formula; symmetry; theory; elastic constant C44 [GPa]; polycrystalline Poisson's ratio ν (Hill average); longitudinal wave velocity of the polycrystalline aggregate [km s⁻¹]; polycrystalline shear wave velocity [km s⁻¹]; θD from elastic constants [K]
SrNi2Ga2; I4/mmm; SevenNet-0 (machine-learned potential); 8.09; 0.397; 3.363; 1.390; 176.1